DFT results

Formula  Space group  measured  Functional  Remark  Result
TcAg6Br12  R-3  -  r2SCAN+rVV10  -  energy above hull 26 meV/atom; cohesive energy 2.70 eV/atom; states at Fermi level 0.40 per eV per atom; unenhanced Sommerfeld coefficient 17.9 mJ/(mol K²); density 5.60 g/cm³
AcCH  C2/m  -  r²SCAN  -  energy above hull 0.0 meV/atom; cohesive energy 4.97 eV/atom; states at Fermi level 0.30 per eV per atom; unenhanced Sommerfeld coefficient 2.16 mJ/(mol K²); density 7.26 g/cm³; formation energy with spin-orbit coupling -0.476 eV/atom
Ta5Ge  Cmmm  -  r²SCAN  -  energy above hull 104 meV/atom; cohesive energy 7.40 eV/atom; states at Fermi level 0.58 per eV per atom; unenhanced Sommerfeld coefficient 8.16 mJ/(mol K²); density 15.48 g/cm³; formation energy with spin-orbit coupling -0.124 eV/atom
SnCeLi2S4  P2/m  -  r²SCAN  -  energy above hull 79 meV/atom; cohesive energy 4.20 eV/atom; states at Fermi level 0.76 per eV per atom; unenhanced Sommerfeld coefficient 14.24 mJ/(mol K²); density 3.95 g/cm³; formation energy with spin-orbit coupling -1.419 eV/atom
Co2VB4  Immm  -  r²SCAN  -  energy above hull 0.0 meV/atom; cohesive energy 6.07 eV/atom; states at Fermi level 0.30 per eV per atom; unenhanced Sommerfeld coefficient 4.97 mJ/(mol K²); density 6.55 g/cm³
Ga3Au7Ag  C2/m  -  r²SCAN  -  energy above hull 90 meV/atom; cohesive energy 3.27 eV/atom; states at Fermi level 0.30 per eV per atom; unenhanced Sommerfeld coefficient 7.8 mJ/(mol K²); density 13.78 g/cm³; formation energy with spin-orbit coupling -0.060 eV/atom
InIrDy  P-62m  -  r²SCAN  4f levels left out  energy above hull 0.0 meV/atom; states at Fermi level 0.60 per eV per atom; unenhanced Sommerfeld coefficient 4.26 mJ/(mol K²); density 12.33 g/cm³; formation energy with spin-orbit coupling -0.836 eV/atom
GeP (germanium monophosphide)  R-3m  GeP (tetragonal high-pressure phase (distorted NaCl), quenched, I4mm): density = 4.9 g/cm³ (X-ray density)  r2SCAN+rVV10  -  energy above hull 18 meV/atom; cohesive energy 3.81 eV/atom; states at Fermi level 0.03 per eV per atom; unenhanced Sommerfeld coefficient 0.16 mJ/(mol K²); density 3.94 g/cm³
Pd2Ni5Fe  I4/mmm  -  r²SCAN  -  energy above hull 44 meV/atom; cohesive energy 4.56 eV/atom; states at Fermi level 0.61 per eV per atom; unenhanced Sommerfeld coefficient 11.44 mJ/(mol K²); density 9.83 g/cm³
VFe2Te3  P2_1/m  -  r2SCAN+rVV10  -  energy above hull 31 meV/atom; cohesive energy 3.99 eV/atom; states at Fermi level 0.18 per eV per atom; unenhanced Sommerfeld coefficient 2.52 mJ/(mol K²); density 6.20 g/cm³; formation energy with spin-orbit coupling -0.270 eV/atom
V5Si  Cmmm  -  r²SCAN  -  energy above hull 103 meV/atom; cohesive energy 4.92 eV/atom; states at Fermi level 0.91 per eV per atom; unenhanced Sommerfeld coefficient 12.84 mJ/(mol K²); density 6.00 g/cm³
Al2Zn2Sr  P4/mmm  -  r²SCAN  -  energy above hull 34 meV/atom; cohesive energy 2.68 eV/atom; states at Fermi level 0.28 per eV per atom; unenhanced Sommerfeld coefficient 3.35 mJ/(mol K²); density 4.44 g/cm³
CoBe5  F-43m  CoBe5 (phase not stated): density = 3.446 g/cm³ (X-ray density)  r²SCAN  -  energy above hull 10 meV/atom; cohesive energy 4.10 eV/atom; states at Fermi level 0.42 per eV per atom; unenhanced Sommerfeld coefficient 6.00 mJ/(mol K²); density 3.61 g/cm³
Al3AuZr2  R-3m  -  r²SCAN  -  energy above hull 0.0 meV/atom; cohesive energy 4.95 eV/atom; states at Fermi level 0.51 per eV per atom; unenhanced Sommerfeld coefficient 7.14 mJ/(mol K²); density 7.21 g/cm³; formation energy with spin-orbit coupling -0.701 eV/atom
SnPd2Y2  Cmmm  -  r²SCAN  -  energy above hull 17 meV/atom; cohesive energy 4.89 eV/atom; states at Fermi level 0.44 per eV per atom; unenhanced Sommerfeld coefficient 5.20 mJ/(mol K²); density 7.59 g/cm³; formation energy with spin-orbit coupling -0.943 eV/atom
Ag10LaBa  Pmmm  -  r²SCAN  -  energy above hull 21 meV/atom; cohesive energy 3.05 eV/atom; states at Fermi level 0.47 per eV per atom; unenhanced Sommerfeld coefficient 13.4 mJ/(mol K²); density 8.54 g/cm³
Ga4La3Cl  I4/mcm  -  r²SCAN  -  energy above hull 0.0 meV/atom; cohesive energy 4.21 eV/atom; states at Fermi level 0.30 per eV per atom; unenhanced Sommerfeld coefficient 5.68 mJ/(mol K²); density 6.33 g/cm³
ZnSrSi  C2/m  ZnSrSi (Ni2In type, P63/mmc): density = 4.13 g/cm³ (direct density measurement)  r²SCAN  -  energy above hull 134 meV/atom; cohesive energy 3.03 eV/atom; states at Fermi level 0.14 per eV per atom; unenhanced Sommerfeld coefficient 0.99 mJ/(mol K²); density 4.56 g/cm³
VS3  P2_1/m  -  r2SCAN+rVV10  -  energy above hull 88 meV/atom; cohesive energy 4.27 eV/atom; states at Fermi level 0.26 per eV per atom; unenhanced Sommerfeld coefficient 2.48 mJ/(mol K²); density 3.57 g/cm³
ZnPdZrSc  P4mm  -  r²SCAN  -  energy above hull 60 meV/atom; cohesive energy 4.38 eV/atom; states at Fermi level 0.61 per eV per atom; unenhanced Sommerfeld coefficient 5.76 mJ/(mol K²); density 7.00 g/cm³
Ir4InTe8  F-43m  -  r2SCAN+rVV10  -  energy above hull 80 meV/atom; cohesive energy 4.35 eV/atom; states at Fermi level 0.83 per eV per atom; unenhanced Sommerfeld coefficient 25.3 mJ/(mol K²); density 8.72 g/cm³; formation energy with spin-orbit coupling -0.270 eV/atom
Zr3MgN  Pm-3m  -  r²SCAN  -  energy above hull 34 meV/atom; cohesive energy 5.52 eV/atom; states at Fermi level 0.46 per eV per atom; unenhanced Sommerfeld coefficient 5.45 mJ/(mol K²); density 5.62 g/cm³
Ru4Ca3Si4  I-43m  -  r²SCAN  -  energy above hull 39 meV/atom; cohesive energy 5.27 eV/atom; states at Fermi level 0.24 per eV per atom; unenhanced Sommerfeld coefficient 6.3 mJ/(mol K²); density 5.20 g/cm³
Bi2FeSc6  P-62m  -  r²SCAN  -  energy above hull 11 meV/atom; cohesive energy 4.17 eV/atom; states at Fermi level 0.66 per eV per atom; unenhanced Sommerfeld coefficient 13.95 mJ/(mol K²); density 5.94 g/cm³; formation energy with spin-orbit coupling -0.437 eV/atom